DFT results

r²SCAN shifted to the HSE06 gap run on O8SrTc2 (R-3) finished: refractive index at long wavelengths = 2.00, electronic permittivity = 4.01, refractive index at 589 nm = 2.07, birefringence at long wavelengths = 0.028, birefringence at 589 nm = 0.034, Abbe number = 20
r²SCAN shifted to the HSE06 gap run on BaMg2O7Sn2 (I4/mmm) finished: refractive index at long wavelengths = 1.89, electronic permittivity = 3.58, refractive index at 589 nm = 1.93, birefringence at long wavelengths = 0.000, birefringence at 589 nm = 0.002, Abbe number = 34
r²SCAN shifted to the HSE06 gap run on NpO6PbRb2 (Fm-3m) finished: refractive index at long wavelengths = 2.24, electronic permittivity = 5.04, refractive index at 589 nm = 2.38, onset of direct absorption at 1 per μm = 2.94 eV, theoretical onset above band gap = 0.49 eV, onset of direct absorption at 10 per μm = 3.22 eV
r²SCAN+U+rVV10 shifted to the HSE06 gap run on Cl8CrRb5 (Cmmm) finished: refractive index at long wavelengths = 1.54, electronic permittivity = 2.37, refractive index at 589 nm = 1.56, birefringence at long wavelengths = 0.009, birefringence at 589 nm = 0.010, Abbe number = 35
r²SCAN+rVV10 shifted to the HSE06 gap run on Bi2PmS6Tl3 (C2/m) finished: refractive index at long wavelengths = 3.17, electronic permittivity = 10.0, refractive index at 589 nm = 3.84, birefringence at long wavelengths = 0.032, birefringence at 589 nm = 0.037, onset of direct absorption at 1 per μm = 2.11 eV
r²SCAN shifted to the HSE06 gap run on Mg4MnS5 (C2/m) finished: refractive index at long wavelengths = 2.25, electronic permittivity = 5.07, refractive index at 589 nm = 2.32, birefringence at long wavelengths = 0.005, birefringence at 589 nm = 0.006, Abbe number = 24
r²SCAN+rVV10 shifted to the HSE06 gap run on AcAsCaTe (R3m) finished: refractive index at long wavelengths = 2.81, electronic permittivity = 7.91, refractive index at 589 nm = 3.62, birefringence at long wavelengths = 0.041, birefringence at 589 nm = 0.036, onset of direct absorption at 1 per μm = 2.01 eV
r²SCAN+U shifted to the HSE06 gap run on Ga2NiO6Te (C2/c) finished: refractive index at long wavelengths = 2.06, electronic permittivity = 4.22, refractive index at 589 nm = 2.11, birefringence at long wavelengths = 0.100, birefringence at 589 nm = 0.113, Abbe number = 25